r2SCAN meta-GGA predicts that TiIrZn (No. 63) has a wavelength (dip in reflectance) of 570 nm and a reflectance (dip in reflectance) of 46 %. r²SCAN+rVV10 predicts that C3H12GaP (No. 11) has an energy above hull of 144 meV/atom, a cohesive energy of 3.54 eV/atom and a density of 1.49 g/cm³. r2SCAN meta-GGA gives v_Y[0] in Y4RuCu3 (No. 123) (Wyckoff position 2g (0, 0, 0.37), Y-rich limit) a unrelaxed formation energy of 2.69 eV and a change of net moment of 0.0 μB. HSE06 hybrid DFT predicts that the (F_O + Zn_Al) complex in sapphire (Al2O3) has a transition level above valence band (+1/0) of 0.55 eV, a transition level below conduction band (+1/0) of 7.55 eV, a transition level above valence band (0/-2) of 7.51 eV and a transition level below conduction band (0/-2) of 0.60 eV. r²SCAN+rVV10 gives C15H15Cl2N3O4 (No. 2) a nearest neighbours (H–N) of 1.01 Å, a nearest neighbours (C–H) of 1.08 Å, a nearest neighbours (C–O) of 1.22 Å, a nearest neighbours (C–N) of 1.32 Å, a nearest neighbours (C–C) of 1.38 Å and a nearest neighbours (C–Cl) of 1.73 Å. r2SCAN meta-GGA predicts that MnRhPdAl (No. 119) has a mean Bader basin volume (Mn) of 10.4 Å³, a mean Bader basin volume (Rh) of 20.1 Å³, a mean Bader basin volume (Pd) of 18.9 Å³ and a mean Bader basin volume (Al) of 6.6 Å³. r2SCAN meta-GGA predicts that LaRhPtGe2 (No. 129) has an interband ε2 (0.5 eV) of 34, an interband ε2 (0.75 eV) of 47, an interband ε2 (1 eV) of 35, an interband ε2 (1.25 eV) of 32, an interband ε2 (1.5 eV) of 21 and an interband ε2 (2 eV) of 16. r2SCAN meta-GGA predicts that the GdSi/ZnSe(110) interface has an interface energy of -1.62 J/m². DFT (PBEsol) gives RbHg2ScTe4 (No. 23) (shear strain of +2.25% between the [010] and [100] directions) a hole mass (harmonic mean over directions) of 1.135 m_e, an energy relative to the unstrained cell of 0.720 meV/atom and a shear stress of 0.278 GPa. DFT (PBEsol) gives GaAl2NAs2 (No. 44) a density of states within about 0.4 eV of the Fermi level of 0.050 states/eV per atom. r2SCAN meta-GGA predicts that the (111) face of Ni2GaO4 (No. 227) (outermost layer half a layer of Ni, subsurface Ga) has a work function of 4.05 eV. r²SCAN with HSE06 band edges predicts that Si vacancy in LiAlSi2O6 (C2/c) (in the growth that favours it most) (remark: further charges may be stable) has a formation energy with Fermi level at valence band top (charge +3) of 2.65 eV, a formation energy with Fermi level at valence band top (charge +2) of 3.50 eV, a formation energy with Fermi level at valence band top (charge +1) of 4.87 eV, a formation energy with Fermi level at valence band top (charge 0) of 7.02 eV and a formation energy with Fermi level at valence band top (charge -1) of 9.70 eV.